Formula  Space group  Case  Functional  Result
Mg2MnWO6  #146  start: HSE06  spin-polarised G₀W₀@HSE06 (with r2SCAN+U's spin-orbit coupling added)  SOC-corrected G₀W₀ bandgap (HSE06 starting point) 3.88 eV; CBM spin splitting (G0W0+SOC, HSE06 starting point) 0.00 eV; energy of the lowest unoccupied d state above the CBM (G0W0 on HSE06, with SOC) 0.00 eV
C12H13Br2OP  Cc  -  r2SCAN+rVV10  P-site Vzz 2.45 ×10²¹ V/m²; EFG asymmetry (P) 1; O-site Vzz 8.06 ×10²¹ V/m²; EFG asymmetry (O) 0.27; abs(CQ) for O 4.99 MHz; highest-frequency O NQR line 1.48 MHz
CuCoMnSe3  #11  -  r2SCAN+rVV10  magnetization M 0.22 μB per atom
CsBaB3O6  #150  missing B atom, Wyckoff position 6g (0.2, 0.58, 0.71)  r2SCAN with HSE06 band edges  (+1/0) defect level above the top of the valence band 1.97 eV; (+1/0) defect level below the bottom of the conduction band 3.70 eV; (0/−1) defect level above the top of the valence band 2.58 eV; (0/−1) defect level below the bottom of the conduction band 3.08 eV; (−1/−2) defect level above the top of the valence band 3.42 eV; (−1/−2) defect level below the bottom of the conduction band 2.25 eV